At the r²SCAN level, ordered YGa0.75Al0.25 (space group Pmm2) shows a free-carrier plasma frequency of 2.83 eV, a root mean square (RMS) electron velocity on the Fermi surface of 3.65 ×10⁵ m/s, a product of resistivity and mean free path of 24.1 ×10⁻¹⁶ Ω m², a min. plasma freq. of 2.18 eV, a maximum plasma frequency of 3.30 eV and a resistivity × MFP along the best axis of 17.7 ×10⁻¹⁶ Ω m².
According to r²SCAN, intermetallic CoIr (space group P4/mmm) has a free-carrier plasma frequency of 6.08 eV, a root mean square (RMS) electron velocity on the Fermi surface of 4.27 ×10⁵ m/s, a product of resistivity and mean free path of 6.30 ×10⁻¹⁶ Ω m², a min. plasma freq. of 4.76 eV, a maximum plasma frequency of 6.64 eV and a resistivity × MFP along the best axis of 5.26 ×10⁻¹⁶ Ω m².
According to r²SCAN, intermetallic Ru2NbSn (space group I4/mmm) has a free-carrier plasma frequency of 3.41 eV, a root mean square (RMS) electron velocity on the Fermi surface of 3.83 ×10⁵ m/s, a product of resistivity and mean free path of 16.8 ×10⁻¹⁶ Ω m², a min. plasma freq. of 2.36 eV, a maximum plasma frequency of 3.82 eV and a resistivity × MFP along the best axis of 13.2 ×10⁻¹⁶ Ω m².
At the r²SCAN level, intermetallic Sc4RhIr2 (space group R-3m) shows a free-carrier plasma frequency of 3.72 eV, a root mean square (RMS) electron velocity on the Fermi surface of 4.09 ×10⁵ m/s, a product of resistivity and mean free path of 15.7 ×10⁻¹⁶ Ω m², a min. plasma freq. of 3.58 eV, a maximum plasma frequency of 3.99 eV and a resistivity × MFP along the best axis of 13.6 ×10⁻¹⁶ Ω m².
At the r²SCAN level, intermetallic Ca3Pt5Zn6 (space group Pmmn) shows a free-carrier plasma frequency of 3.98 eV, a root mean square (RMS) electron velocity on the Fermi surface of 5.54 ×10⁵ m/s, a product of resistivity and mean free path of 19.0 ×10⁻¹⁶ Ω m², a min. plasma freq. of 2.87 eV, a maximum plasma frequency of 5.04 eV and a resistivity × MFP along the best axis of 11.6 ×10⁻¹⁶ Ω m².
At the r²SCAN level, Ni5GaS (space group P4/mmm) shows a free-carrier plasma frequency of 2.89 eV, a root mean square (RMS) electron velocity on the Fermi surface of 2.54 ×10⁵ m/s, a product of resistivity and mean free path of 16.7 ×10⁻¹⁶ Ω m², a min. plasma freq. of 2.80 eV, a maximum plasma frequency of 2.93 eV and a resistivity × MFP along the best axis of 15.6 ×10⁻¹⁶ Ω m².
At the r²SCAN level, La2RhCu (space group P21/m) shows a free-carrier plasma frequency of 3.86 eV, a root mean square (RMS) electron velocity on the Fermi surface of 4.35 ×10⁵ m/s, a product of resistivity and mean free path of 15.3 ×10⁻¹⁶ Ω m², a min. plasma freq. of 3.31 eV, a maximum plasma frequency of 4.33 eV and a resistivity × MFP along the best axis of 12.3 ×10⁻¹⁶ Ω m².
According to r²SCAN, intermetallic Ti8FeAu3 (space group P4/mmm) has a free-carrier plasma frequency of 3.15 eV, a root mean square (RMS) electron velocity on the Fermi surface of 3.67 ×10⁵ m/s, a product of resistivity and mean free path of 19.8 ×10⁻¹⁶ Ω m², a min. plasma freq. of 2.09 eV, a maximum plasma frequency of 3.57 eV and a resistivity × MFP along the best axis of 15.4 ×10⁻¹⁶ Ω m².